Within r2SCAN+rVV10, TeI₃Br [Pmn2₁] is found to have a main component V_zz of the EFG tensor at Te of -37.6 ×10²¹ V/m², an asymmetry parameter η of the Te EFG tensor of 0.79, a main component V_zz of the EFG tensor at Br of 59.5 ×10²¹ V/m², an asymmetry parameter η of the Br EFG tensor of 0.01, an absolute value of eQV_zz/h at the bromine nucleus of 444 MHz and a Br NQR frequency ν_NQR (highest line) of 222 MHz. Within r2SCAN, NaTlRuF₆ [P312] is found to have a main component V_zz of the EFG tensor at Na of 0.63 ×10²¹ V/m², an asymmetry parameter η of the Na EFG tensor of 0.07, an absolute value of eQV_zz/h at the sodium nucleus of 1.59 MHz, a Na NQR frequency ν_NQR (highest line) of 0.797 MHz, a main component V_zz of the EFG tensor at Tl of -5.18 ×10²¹ V/m² and an asymmetry parameter η of the Tl EFG tensor of 0.00. Within r2SCAN, RhGa2 [Pnma] is found to have a main component V_zz of the EFG tensor at Rh of -4.78 ×10²¹ V/m² and an asymmetry parameter η of the Rh EFG tensor of 0.11. Within r2SCAN, Ba₂Rh₂Zn₃ [C2/m] is found to have a main component V_zz of the EFG tensor at Ba of -16.7 ×10²¹ V/m², an asymmetry parameter η of the Ba EFG tensor of 0.77, an absolute value of eQV_zz/h at the barium nucleus of 95.0 MHz, a Ba NQR frequency ν_NQR (highest line) of 52.0 MHz, a main component V_zz of the EFG tensor at Rh of 9.63 ×10²¹ V/m² and an asymmetry parameter η of the Rh EFG tensor of 0.46. Cu₂MnS₃ [Fdd2] was studied in r2SCAN, where its main component V_zz of the EFG tensor at Mn equals -1.11 ×10²¹ V/m², its asymmetry parameter η of the Mn EFG tensor equals 0.80, its absolute value of eQV_zz/h at the manganese nucleus equals 8.82 MHz and its Mn NQR frequency ν_NQR (highest line) equals 2.41 MHz. CsK(H₆TeO₆)(SO₄) [P2₁/c] was studied in r2SCAN, where its main component V_zz of the EFG tensor at Cs equals -3.51 ×10²¹ V/m², its asymmetry parameter η of the Cs EFG tensor equals 0.63, its absolute value of eQV_zz/h at the cesium nucleus equals 0.291 MHz, its Cs NQR frequency ν_NQR (highest line) equals 0.060 MHz, its main component V_zz of the EFG tensor at K equals -1.57 ×10²¹ V/m² and its asymmetry parameter η of the K EFG tensor equals 0.48. SrAu2InAl [P4/nmm] was studied in r2SCAN, where its main component V_zz of the EFG tensor at Sr equals 2.15 ×10²¹ V/m², its asymmetry parameter η of the Sr EFG tensor equals 0.00, its absolute value of eQV_zz/h at the strontium nucleus equals 15.8 MHz, its Sr NQR frequency ν_NQR (highest line) equals 2.64 MHz, its main component V_zz of the EFG tensor at In equals -5.04 ×10²¹ V/m² and its asymmetry parameter η of the In EFG tensor equals 0.00. RbMnSbTe₃ [P2₁/m] was studied in r2SCAN+rVV10, where its main component V_zz of the EFG tensor at Rb equals -1.50 ×10²¹ V/m², its asymmetry parameter η of the Rb EFG tensor equals 0.32, its absolute value of eQV_zz/h at the rubidium nucleus equals 4.85 MHz, its Rb NQR frequency ν_NQR (highest line) equals 2.47 MHz, its main component V_zz of the EFG tensor at Mn equals -0.99 ×10²¹ V/m² and its asymmetry parameter η of the Mn EFG tensor equals 0.08. Within r2SCAN+rVV10, CuAl₅Te₈ [P4̄2m] is found to have a main component V_zz of the EFG tensor at Cu of -1.14 ×10²¹ V/m², an asymmetry parameter η of the Cu EFG tensor of 0.00, an absolute value of eQV_zz/h at the copper nucleus of 6.05 MHz and a Cu NQR frequency ν_NQR (highest line) of 3.03 MHz. Within r2SCAN, La₃IrGa₃Sn₂ [P6̄2m] is found to have a main component V_zz of the EFG tensor at La of -4.65 ×10²¹ V/m², an absolute value of eQV_zz/h at the lanthanum nucleus of 23.2 MHz, a La NQR frequency ν_NQR (highest line) of 4.90 MHz, a main component V_zz of the EFG tensor at Ga of -8.57 ×10²¹ V/m² and an asymmetry parameter η of the Ga EFG tensor of 0.04. Within r2SCAN, MgAu₂In [Pmmn] is found to have a main component V_zz of the EFG tensor at Mg of 0.33 ×10²¹ V/m², an asymmetry parameter η of the Mg EFG tensor of 0.77, an absolute value of eQV_zz/h at the magnesium nucleus of 1.59 MHz, a Mg NQR frequency ν_NQR (highest line) of 0.436 MHz and a main component V_zz of the EFG tensor at In of 1.45 ×10²¹ V/m². Within r2SCAN, LaPdPt₃B [P6/mmm] is found to have a main component V_zz of the EFG tensor at Pd of -7.70 ×10²¹ V/m², an asymmetry parameter η of the Pd EFG tensor of 0.00, an absolute value of eQV_zz/h at the palladium nucleus of 123 MHz, a Pd NQR frequency ν_NQR (highest line) of 36.8 MHz and an asymmetry parameter η of the B EFG tensor of 0.00. CsNaMnS₃ [Cmcm] was studied in r2SCAN+rVV10, where its main component V_zz of the EFG tensor at Cs equals 10.3 ×10²¹ V/m², its asymmetry parameter η of the Cs EFG tensor equals 0.12, its absolute value of eQV_zz/h at the cesium nucleus equals 0.850 MHz, its Cs NQR frequency ν_NQR (highest line) equals 0.182 MHz, its main component V_zz of the EFG tensor at Na equals -0.47 ×10²¹ V/m² and its asymmetry parameter η of the Na EFG tensor equals 0.53. Cs₆Ho₂₁Te₃₄Cl [C2/m] was studied in r2SCAN+rVV10, where its main component V_zz of the EFG tensor at Cl equals -0.058 ×10²¹ V/m², its asymmetry parameter η of the Cl EFG tensor equals 0.12, its absolute value of eQV_zz/h at the chlorine nucleus equals 0.114 MHz and its Cl NQR frequency ν_NQR (highest line) equals 0.057 MHz. Mg₂InSbN₄ [Pmn2₁] was studied in r2SCAN, where its main component V_zz of the EFG tensor at Mg equals -0.41 ×10²¹ V/m², its asymmetry parameter η of the Mg EFG tensor equals 0.83, its absolute value of eQV_zz/h at the magnesium nucleus equals 1.96 MHz, its Mg NQR frequency ν_NQR (highest line) equals 0.534 MHz, its main component V_zz of the EFG tensor at In equals -3.16 ×10²¹ V/m² and its asymmetry parameter η of the In EFG tensor equals 0.79. Y₆BiO₁₂ [R3̄] was studied in r2SCAN, where its main component V_zz of the EFG tensor at Y equals -6.94 ×10²¹ V/m², its asymmetry parameter η of the Y EFG tensor equals 0.51, its main component V_zz of the EFG tensor at Bi equals 20.4 ×10²¹ V/m², its asymmetry parameter η of the Bi EFG tensor equals 0.33, its absolute value of eQV_zz/h at the bismuth nucleus equals 208 MHz and its Bi NQR frequency ν_NQR (highest line) equals 34.4 MHz.